formula  symmetry  case  functional  energy of adsorption of oxygen from D4-corrected HSE06 [eV]  energy of adsorption of sulfur from D4-corrected HSE06 [eV]  oxygen adsorption energy minus sulfur adsorption energy using HSE06 with the D4 dispersion correction [eV]
HgCd2ZnTe4  P-4m2, tetragonal  (1 1 4) surface  the study of adsorption in HSE06+D4 (starting from r2SCAN+rVV10's structures)  1.93  0.47  1.46
SrGa2Te2Se2  Cccm, orthorhombic  (0 1 1) surface  the study of adsorption in HSE06+D4 (starting from r2SCAN+rVV10's structures)  1.29  -0.21  1.506
diyttrium tritelluride (Y2Te3)  Fddd, orthorhombic  (0 1 0) surface  the study of adsorption in HSE06+D4 (starting from r2SCAN's structures)  0.38  -0.47  0.85